[r²SCAN] CaY2Mg3 (P4/mmm): ΔHf = -0.1 eV/atom
[LDA] orthorhombic K3VO4 (Imm2): ΔHf = -2.3 eV/atom
[r²SCAN] monoclinic Y2Co2SnSiC (Cm): ΔHf = -0.5 eV/atom
[r²SCAN+U] PrCrTeO6 (P-31c): ΔHf = -2.4 eV/atom
[r²SCAN] NaAg2HCl4 (Fmm2): ΔHf = -0.9 eV/atom
[r²SCAN0] tetragonal Ba3Y2O6 (I4/mmm): ΔHf = -3.2 eV/atom
[r²SCAN] tetragonal Mg2Pd5InSi2 (P4/mbm): ΔHf = -0.6 eV/atom
[r²SCAN] orthorhombic Sc2Nb3Si3 (Amm2): ΔHf = -0.7 eV/atom
[r²SCAN+rVV10] orthorhombic TlGaSnSe3 (Cmcm): ΔHf = -0.5 eV/atom
[r²SCAN+rVV10] rhombohedral MnIn2Se2S2 (R3m): ΔHf = -0.8 eV/atom
[r²SCAN] Y2TlPb3 (Cmmm): ΔHf = -0.5 eV/atom
[r²SCAN+rVV10] orthorhombic Sr2AgTe3 (Cmcm): ΔHf = -1.3 eV/atom
[TM] orthorhombic Ca8BiSbTe4Br2 (C222) (remark: doubtful: it includes the strain energy of another functional's geometry): ΔHf = -1.6 eV/atom
[r²SCAN] Ni6CuZn5 (Immm): ΔHf = -0.2 eV/atom
[r²SCAN+rVV10] rhombohedral Tl2PbPo2 (R-3m): ΔHf = -0.3 eV/atom
[PET-OMAD-S (machine-learned potential)] rhombohedral Pb3ZnSnTe5 (R3m): ΔHf = -0.3 eV/atom
[r²SCAN] tetragonal WMo2N3 (P4/mmm): ΔHf = -0.5 eV/atom
[r²SCAN+rVV10] SrAlAs (Pnma): ΔHf = -0.9 eV/atom
[MS2] cubic MgZrIrCu (F-43m) (remark: doubtful: it includes the strain energy of another functional's geometry): ΔHf = -0.4 eV/atom
[r²SCAN] orthorhombic Mg3TiPt4 (Pmma): ΔHf = -0.9 eV/atom
[PET-OMat-S (machine-learned potential)] tetragonal Fe5Zn (P4/mmm): ΔHf = 0.0 eV/atom
[HSE06] orthorhombic RhSn12Ge2AsO32 (Fmmm): ΔHf = -1.6 eV/atom
[r²SCAN+rVV10] monoclinic Ag2HgICl3 (Cm): ΔHf = -0.6 eV/atom
[TPSS] V2MoSi2 (P4/mbm) (remark: doubtful: it includes the strain energy of another functional's geometry): ΔHf = -0.5 eV/atom